First-principles data

Cu6AuSn (space group P-6m2, #187)
functional: r2SCAN
electrons per atom (filled shells, Sn 5p): 3.4
band centre from the Fermi level (filled shells, Sn 5p): -4.19 eV